Simulation summary

r2SCAN+rVV10 run on orthorhombic Bi3 Sb1 (Pmm2, no. 25) finished: dNN(Bi–Sb) = 2.97 angstrom, Bi–Bi nearest-neighbor distance = 3.03 angstrom